DFT results

* Rb2KSbS4 [I-42m, no. 121]: r2SCAN+rVV10 E(VB) − E(VB−1) 0.00 eV
* KI [Pm-3m]: r2SCAN+rVV10 E(VB) − E(VB−1) 1.40 eV
* NaSrBiCl6 [P-31c, no. 163]: r2SCAN+rVV10 E(VB) − E(VB−1) 0.00 eV
* Na3LuSi2O7 [P63/m, no. 176]: r²SCAN E(VB) − E(VB−1) 0.00 eV
* TaCoGe [F-43m, no. 216]: r²SCAN E(VB) − E(VB−1) 0.00 eV
* CsTmZnSe3 [Cmcm, no. 63]: r2SCAN+rVV10 E(VB) − E(VB−1) 0.08 eV
* RbNiPaS3 [Cmcm, no. 63]: r²SCAN E(VB) − E(VB−1) 0.00 eV
* beta-Na2S2 [P63/mmc, no. 194]: r²SCAN E(VB) − E(VB−1) 0.00 eV
* TlSmSnBr6 [P312]: r2SCAN+rVV10 E(VB) − E(VB−1) 0.92 eV
* Tl(NH3)2F [C2/c]: r2SCAN+rVV10 E(VB) − E(VB−1) 0.46 eV
* Tl2HoInI6 [R3, no. 146]: r2SCAN+rVV10 E(VB) − E(VB−1) 0.71 eV
* Mg2Zn3SeS4 [I-4m2, no. 119]: r²SCAN E(VB) − E(VB−1) 0.00 eV
* C18H15ClN2 [P-1, no. 2]: r2SCAN+rVV10 E(VB) − E(VB−1) 0.02 eV
* Na2ZnAsH [P21/m, no. 11]: r²SCAN E(VB) − E(VB−1) 0.25 eV
* FrLi3Te2 [C2/m, no. 12]: r2SCAN+rVV10 E(VB) − E(VB−1) 0.03 eV
* CaAgSbTe3 [P21/m]: r2SCAN+rVV10 E(VB) − E(VB−1) 0.03 eV
* Cs2Pd3S4 [P63/mmc]: r2SCAN+rVV10 E(VB) − E(VB−1) 0.00 eV
* SrMg2(PO4)2 [P-3]: r²SCAN E(VB) − E(VB−1) 0.00 eV
* luzonite-type In0.25Ga0.75P [P-43m, no. 215]: r²SCAN E(VB) − E(VB−1) 0.00 eV
* BaSiF6 [R-3m]: r²SCAN E(VB) − E(VB−1) 0.00 eV
* NaBaScSi2O7 [P21/m]: r²SCAN E(VB) − E(VB−1) 0.01 eV
* InAlSb2 [P-4m2]: r2SCAN+rVV10 E(VB) − E(VB−1) 0.00 eV
* NaNd(SO4)2 [P-1, no. 2]: r²SCAN E(VB) − E(VB−1) 0.13 eV
* CsKHfSe3 [C2/c, no. 15]: r2SCAN+rVV10 E(VB) − E(VB−1) 0.10 eV